DFT results

1. SnS in Ama2: r²SCAN+rVV10 total magnetic moment per formula unit 0.00 μB
2. monoclinic Ni$_{2}$HfZrS$_{6}$ in P2/m, #10: r²SCAN+rVV10 total magnetic moment per formula unit 0.06 μB
3. monoclinic AuBrCl$_{2}$ in C2/m, #12: rev-vdW-DF2 total magnetic moment per formula unit 0.00 μB
4. MnZn5 in Amm2: DFT-r2SCAN total magnetic moment per formula unit 0.00 μB
5. FePd in Pmma: DFT-r2SCAN total magnetic moment per formula unit 3.53 μB
6. triclinic Cs$_{10}$Rb$_{2}$TiPb$_{5}$Sn$_{3}$S$_{4}$ in P1, #1: r²SCAN+rVV10 total magnetic moment per formula unit 0.00 μB
7. orthorhombic BaRe$_{2}$Si$_{2}$ in Fddd, #70: DFT-r2SCAN (remark: the magnetic order is undecided) total magnetic moment per formula unit 1.4 μB
8. orthorhombic LiCaGa$_{2}$ in Cmcm, #63: r²SCAN+rVV10 total magnetic moment per formula unit 0.00 μB